Simulation summary

Crystal  Space group  Case  Method  Result  experimental value
CO2  P42/mnm  -  HSE06+D3  c-axis lattice parameter 4.816 Å; theoretical density 1.607 g/cm3; average distance from each atom to its closest neighbor 1.162 Å  CO2 (dry ice, Pa-3): density 1560 kg/m³
NiAl2O4  I41/amd  Ta substituting for Al, 1 in 8  PBEsol  c-axis lattice parameter 8.191 Å; average bond length at the dopant site (6 nearest neighbors) 2.024 Å; ΔV/V (per-atom volumes) 2.929 %  -